First-principles data

SrCu2Ga2Al (Cmcm)
functional: r2SCAN meta-GGA
interband ε2 (3 eV): 17
interband ε2 (5 eV): 5.6

orthorhombic Ga2PdSrGe (Imm2, #44)
functional: r2SCAN meta-GGA
interband ε2 (3 eV): 13
interband ε2 (5 eV): 7.6